DFT results

Calculations on V2RuPt (Cmmm) with r2SCAN meta-GGA yield a bulk elastic modulus of 244 GPa.
Calculations on Hf2FeCo2IrAl2 (P-4m2) with r2SCAN meta-GGA yield a main component V_zz of the EFG tensor at Al of 0.06 ×10²¹ V/m², an Al quadrupolar asymmetry parameter η_Q of 0.81, an absolute value of the nuclear quadrupole coupling constant of aluminum of 0.225 MHz and a frequency of the uppermost Al NQR line of 0.061 MHz.
Calculations on Hf2InN (P6_3/mmc) with r2SCAN meta-GGA yield an electrical resistivity at 300 K of 23.9 uOhm cm.
Calculations on YAuSi (P6_3/mmc) with r2SCAN meta-GGA yield an elastic stiffness constant C11 of 219 GPa, an elastic stiffness constant C12 of 88.6 GPa, an elastic stiffness constant C13 of 73.3 GPa, an elastic stiffness constant C33 of 114 GPa and an elastic stiffness constant C44 of 49.8 GPa.
With r2SCAN meta-GGA, we obtain for ScFeP (P-62m) an elastic stiffness constant C11 of 241 GPa, an elastic stiffness constant C12 of 70.8 GPa, an elastic stiffness constant C13 of 75.2 GPa, an elastic stiffness constant C33 of 232 GPa and an elastic stiffness constant C44 of 120 GPa.
With the Boltzmann equation for a metal (on r2SCAN's electron-phonon coupling, with PBEsol's spin-orbit correction), we obtain for Sc2SbS (P6_3/mmc) (spin-orbit: if heavy) a phonon-limited electrical resistivity at 300 K of 42.39 uOhm cm, a minimum over directions of the phonon-limited resistivity ρ at 300 K (r2SCAN, with SOC correction if any) of 30.45 uOhm cm, a resistivity anisotropy ρ_max/ρ_min (r2SCAN, with any spin-orbit correction) of 6.45, a conduction-electron mean free path at 300 K calculated with r2SCAN plus any correction for spin-orbit interaction of 4.3 nm, a Drude momentum relaxation time of electrons at 300 K in r2SCAN, with any spin-orbit coupling correction included of 10.2 fs and a ρ(300 K) for 8 nm × 8 nm wire (r2SCAN, SOC-corrected where applicable) of 41.4 uOhm cm.
With r2SCAN with HSE06 band edges, we obtain for interstitial Lu in Lu3B5O12 (Pmna) a free-to-bound emission linewidth at 300 K (hole capture in charge state +2) of 0.69 eV.
Calculations on a Co-for-Pb substitution (Co(Pb)) in β-PbO (Pbcm) with r2SCAN+rVV10 with HSE06 band edges (remark: further charges may be stable) yield a zero-phonon transition energy for hole capture by the q = 0 defect of 1.62 eV, a lattice relaxation energy for hole capture by the 0 charge state of 1.02 eV, a mean phonon energy ħω for hole capture at q = 0 of 47 meV, a lower bound to the Huang-Rhys S factor for hole capture at a centre in charge state 0 of 21.6 and a classical barrier for nonradiative hole capture in charge state 0 of 0.09 eV.
Calculations on MoCu4 (R-3m) with MACE-MPA-0 (machine-learned potential) yield an enthalpy of formation of 0.16 eV/atom.
With TASK, we obtain for Cu4Zn2Sn2Se7S (P1) (at 4.5 GPa) a calculated bandgap energy of 0.53 eV.
Calculations on cubic TiS2(111) surface (Fd-3m) (a half layer of Ti termination above 4 S) with r2SCAN meta-GGA yield a surface energy σ of 0.63 J m-2.
Calculations on Zn6S3Se2Te (P-4m2) with r2SCAN meta-GGA yield an enthalpy of formation of -0.84 eV/atom.
With r2SCAN+U, we obtain for Cu3TiTa3O11 (R-3c) a magnetization M of 0.00 Bohr magnetons per atom.
Calculations on Al3AsSb2 (P-4m2) with optB88-vdW yield an electron band mass of 0.14 m0.
Calculations on Ba3LaNp2O9 (Cm) with r2SCAN meta-GGA yield a minimum neptunium–oxygen bond distance d_min of 2.03 Å, a minimum lanthanum–oxygen bond distance d_min of 2.34 Å and a minimum barium–oxygen bond distance d_min of 2.73 Å.
With r2SCAN+U shifted to the HSE06 gap, we obtain for V4O3F9 (P1) a refractive index in the long-wavelength limit of 1.93, an ε_∞ of 3.73, a real refractive index (589 nm) of 2.11, a birefringence Δn at long wavelengths of 0.532, a birefringence at 589 nm of 0.779 and a direct absorption onset at α = 1 μm⁻¹ of 2.68 eV.